First-principles data

At the DFT (PBEsol) level, Sc2Ti4C3 (space group C2/m) shows a volume of the unit cell (Z = 2) of 254.4 Å³. At the DFT (r2SCAN) level, Zr6Co23 (space group Fm-3m) shows a volume of the unit cell (Z = 4) of 1514 Å³ and a volume per atom of 13.05 Å³.